First-principles data

orthorhombic HgTe5 in Pmna by PET-OMAD-S (machine-learned potential) => cell volume V (Z = 2) 371.7 Å³, volume per atom 30.97 Å³
Cu2GaBSe4 in I-4 by Hartree-Fock (remark: doubtful: it relaxed to a cell whose proportions differ from the given one's by over 8%) => cell volume V (Z = 2) 350.9 Å³
Cd2Hg3S2Te3 in Cm by Stillinger-Weber (force field) => cell volume V 598.9 Å³, number of formula units Z 2
cubic AsCoTe in P2_13 by r²SCAN => cell volume V 214.8 Å³, number of formula units Z 4
tetragonal InLi5P in P4/mmm by GGA-PBE => cell volume V 124.2 Å³, number of formula units Z 1, volume per atom 17.74 Å³
Heusler Ag2InY by GGA-PBEsol => cell volume V (Z = 4) 325.3 Å³
tetragonal Mg2PbRh4Tl in P4/mmm by r²SCAN => cell volume V 129.7 Å³, number of formula units Z 1
tetragonal Al5Pt3Si in P4/nmm by r²SCAN => cell volume V (18 atoms) 304.0 Å³, volume per atom 16.89 Å³
tetragonal Eu2Ga12Ni in P4/nbm by PBE+U => cell volume V (30 atoms) 592.5 Å³, volume per atom 19.75 Å³
trigonal GaIn2Sb3 in P3m1 by PET-OMat-S+D3(BJ) (machine-learned potential) => cell volume V 197.9 Å³, number of formula units Z 1
Hf2TaNbC4 in P4/mmm by GGA-PBE => cell volume V (8 atoms) 94.66 Å³
monoclinic BiO8P2Sb in Pm by SevenNet-l3i5 (machine-learned potential) => cell volume V 170.4 Å³, number of formula units Z 1
rhombohedral CoO2Pt in R-3m by r2SCAN+rVV10 => cell volume V (hexagonal axes, Z = 3) 121.6 Å³
ZrGe5O3 in P31m by r²SCAN => cell volume V (9 atoms) 139.0 Å³
orthorhombic O4SbTa in Cmc2_1 by r²SCAN => cell volume V (24 atoms) 331.9 Å³
CuMg4O2(AsO4)2 in P-1 by r2SCAN+U => cell volume V (Z = 1) 207.6 Å³